{"formula": "paraelectric strontium bismuth tantalate", "sg": "I4/mmm", "xc": "r2SCAN shifted to the HSE06 gap", "no(589 nm)": 2.33, "refractive index for 589 nm light polarised parallel to the c-axis": 2.27, "measured": "SrBi2Ta2O9 (Cmc21): refractive index 2.25 (film, at 1064 nm)"}
{"formula": "CaPt2AlGe", "sg": "P4/nmm", "xc": "r2SCAN meta-GGA", "Ca 3d contribution to N(EF) in states per eV per Ca atom": 0.39, "Pt 5d contribution to N(EF) in states per eV per Pt atom": 0.49, "Al 3p contribution to N(EF) in states per eV per Al atom": 0.49, "Ge 4s contribution to N(EF) in states per eV per Ge atom": 0.044, "Ge 4p contribution to N(EF) in states per eV per Ge atom": 0.56}
{"formula": "triclinic Gd2B4O9", "sg": "P-1", "xc": "an estimate of Ce³⁺'s light (r2SCAN+U ΔSCF and a learned potential's force constants)", "estimated Ce³⁺ Stokes shift [eV]": 0.39, "predicted full width at half maximum of each of the two Ce³⁺ emission sub-bands at 300 K [meV]": 256}
{"formula": "B3 beryllium telluride", "case": "-0.5% strain applied along the [001] axis", "xc": "PET-MAD-S 1.6 (machine-learned potential)", "average lattice thermal conductivity at 300 K [W m-1 K-1]": 75.77, "κL (⊥ c, 300 K) [W m-1 K-1]": 75.97, "lattice thermal conductivity in the c direction at 300 K [W m-1 K-1]": 75.38, "isotropic average of the lattice thermal conductivity tensor at 300 K in the absence of isotopic disorder [W m-1 K-1]": 127.6}
{"formula": "pyrite-type PdSb2 (110) grown on Th3P4-type Th3Sb4 (110)", "xc": "r2SCAN+rVV10", "remark": "this method failed a lab check: work of separation", "ideal work of separation (W_sep) [J/m²]": 1.62}
{"formula": "trigonal cadmium titanium tungsten oxide (CdTiWO6)", "sg": "P312", "xc": "HSE06 hybrid DFT", "lowest optical phonon frequency at Γ (imaginary shown as negative) [1/cm]": -111.5}
{"formula": "alpha-dysprosium disilicate", "xc": "r2SCAN meta-GGA", "C24 [GPa]": -4.1, "C25 [GPa]": -7.6, "C26 [GPa]": -1.7, "C34 [GPa]": 1.9, "C35 [GPa]": -11.8, "C36 [GPa]": -1.1}
{"formula": "Fm-3m Cu(111) on R-3m Ba3Nb2O8(0001)", "xc": "r2SCAN+rVV10", "shortest interatomic distance across the interface [angstrom]": 1.96, "interface dipole Δ [eV]": 2.13}
{"formula": "triclinic Sc-Zr-Mn compound Sc3ZrMn8", "sg": "P1", "xc": "r2SCAN meta-GGA", "bare plasma frequency ωpl [eV]": 1.88, "rms Fermi velocity ⟨v_F²⟩^(1/2) [×10⁵ m/s]": 1.68, "bulk resistivity × electron mean free path [×10⁻¹⁶ Ω m²]": 25.3, "ωp,min [eV]": 1.47, "Drude plasma energy (maximum over directions) [eV]": 2.24, "best-axis ρλ [×10⁻¹⁶ Ω m²]": 18.8}
{"formula": "monoclinic sodium manganese iodide (NaMnI3)", "sg": "P21/m", "xc": "r2SCAN+U+rVV10 shifted to the HSE06 gap", "589 nm refractive index along an indicatrix axis inclined at 31° to a": 2.09, "refractive index nb at 589 nm": 2.12, "refractive index at 589 nm at 44° to the c axis": 2.14}
{"formula": "tetragonal gadolinium iridium silicide (GdIr2Si2)", "sg": "P4/nmm", "xc": "r2SCAN meta-GGA", "lightness in the CIE L*a*b* color space": 74, "redness (a*)": 3, "b*": 2, "metric chroma C*ab": 4}
{"formula": "RbAuPb2", "sg": "Cmcm", "xc": "Eliashberg theory (on r2SCAN's linear response, with PBEsol's spin-orbit correction)", "r2SCAN electronic specific heat coefficient γ, including any spin-orbit correction [mJ/(mol K²)]": 4.63, "r2SCAN superconducting critical temperature from the anisotropic Eliashberg equations with any spin–orbit coupling (SOC) correction applied [K]": 0.6, "electron-phonon coupling constant λ": 0.525, "isotropic Eliashberg Tc (r2SCAN, SOC-corrected where applicable) [K]": 0.5, "London magnetic penetration depth of the defect-free crystal (r2SCAN plus any SOC correction) [nm]": 91, "ξ0 (clean limit, r2SCAN + any SOC correction) [nm]": 891}